Calculated properties

Formula & Symmetry & Functional & Result \\
\hline
CaBa$_{2}$B$_{2}$Se$_{5}$S & P1 & HSE06 hybrid DFT & cell volume V 298.8 Å³; number of formula units Z 1 \\
AlMn$_{3}$MoAs$_{4}$ & P2$_{1}$/m & r2SCAN+rVV10 & cell volume V (Z = 8) 1245 Å³; volume per atom 17.29 Å³ \\
AlMoTi$_{2}$N$_{2}$ & Imm2 & r2SCAN meta-GGA & unit cell volume 144.1 Å³; number of formula units Z 2 \\
MoO3 & P21 & r2SCAN meta-GGA & conventional cell volume 583.2 Å³; number of atoms in the cell 40 \\
SnCrCs$_{4}$Br$_{12}$ & R-3m & DFT (PBEsol) & unit cell volume (hexagonal axes, 54 atoms) 1818 Å³ \\
SnSc$_{4}$SbTe$_{2}$ & P2/m & DFT (PBEsol) & volume of the conventional unit cell (Z = 1) 196.5 Å³; volume per atom 24.57 Å³ \\
PaYSrBaO$_{6}$ & R3 & r2SCAN meta-GGA & unit cell volume (hexagonal axes) 489.9 Å³; number of formula units Z 3 \\
Nb3VC2Si2 & Pm & r2SCAN meta-GGA & cell volume V 107.0 Å³; number of atoms in the cell 8 \\
CaZr2Ag2 & I4/mmm & DFT-LDA & unit cell volume 223.1 Å³; number of atoms in the cell 10 \\
Ga$_{6}$Cu$_{6}$Mg & Immm & r2SCAN meta-GGA & unit cell volume 365.6 Å³; number of atoms in the cell 26 \\
KCsGeF$_{6}$ & P3m1 & PET-MAD-S 1.6+D3(BJ) (machine-learned potential) & volume of the unit cell (Z = 1) 146.8 Å³ \\
V$_{3}$CaO$_{8}$ & P2$_{1}$/m & r2SCAN+U & volume of the conventional unit cell (Z = 2) 301.4 Å³ \\
GeS & P6$_{3}$mc & DFT-LDA & unit cell volume 81.50 Å³; number of atoms in the cell 4; volume per atom 20.37 Å³ \\
HgRb$_{2}$GeSe$_{4}$ & I-42m & PET-OMat-S (machine-learned potential) & conventional cell volume (16 atoms) 507.2 Å³ \\
NbInSr$_{2}$O$_{6}$ & Fm-3m & r2SCAN meta-GGA & volume of the unit cell 547.9 Å³; number of formula units Z 4 \\
CdK$_{4}$P$_{2}$ & R-3m & PET-MAD-S 1.6 (machine-learned potential) & volume of the conventional unit cell (hexagonal axes, 21 atoms) 755.9 Å³ \\
KTl2CrO4 & Imm2 & r2SCAN+U & volume of the unit cell (Z = 2) 318.2 Å³ \\
Cu2FeSnSe4 & I-42m & r2SCAN meta-GGA & unit cell volume (16 atoms) 368.0 Å³; volume per atom 23.00 Å³ \\
AlInTe$_{2}$ & R-3m & TM & unit-cell volume (hexagonal axes) 327.9 Å³; number of formula units Z 3; volume per atom 27.33 Å³ \\
Lu$_{2}$YAlO$_{6}$ & I4/m, tetragonal & DFT (PBEsol) & cell volume V 235.9 Å³; number of atoms in the cell 20; volume per atom 11.80 Å³ \\
Rh$_{4}$Sc$_{4}$Y$_{5}$ & I4/m & r2SCAN meta-GGA & conventional cell volume 593.8 Å³; number of formula units Z 2 \\
MgNiO2 & I4/mmm & HSE06 hybrid DFT & unit cell volume 585.6 Å³; number of formula units Z 16 \\
CrMoS$_{4}$ & P-6m2 & rVV10 & volume of the conventional unit cell (Z = 1) 105.9 Å³ \\
CoMgSb & P4/nmm & r2SCAN meta-GGA & cell volume V (6 atoms) 109.0 Å³ \\
Ba$_{2}$N & P4/nmm & HSE06 hybrid DFT & unit cell volume (6 atoms) 272.3 Å³; volume per atom 45.38 Å³ \\
D03-ordered CoFe$_{3}$ & - & MACE-MPA-0 (machine-learned potential) & volume of the conventional unit cell 188.3 Å³; number of formula units Z 4 \\
Al$_{3}$Cu$_{2}$FeZrHf$_{2}$ & Amm2 & r2SCAN meta-GGA & volume of the conventional unit cell (18 atoms) 290.7 Å³; volume per atom 16.15 Å³ \\
CuLiCO$_{3}$ & Ibca & r2SCAN meta-GGA & unit cell volume 508.8 Å³; number of atoms in the cell 48 \\
AcNaSb$_{2}$S & P4/nmm & r2SCAN+rVV10 & conventional cell volume 268.8 Å³; number of atoms in the cell 10; volume per atom 26.88 Å³ \\
TiLuO$_{3}$Cl & C2/m & r2SCAN meta-GGA & unit cell volume (Z = 4) 346.1 Å³; volume per atom 14.42 Å³ \\
Al$_{3}$AuSc$_{2}$ & R-3m & BEEF-vdW & unit cell volume (hexagonal axes) 327.6 Å³; number of atoms in the cell 18 \\
Pt$_{2}$MoSe$_{2}$S$_{3}$Te & P1 & rev-vdW-DF2 & cell volume V 194.6 Å³; number of atoms in the cell 9; volume per atom 21.62 Å³ \\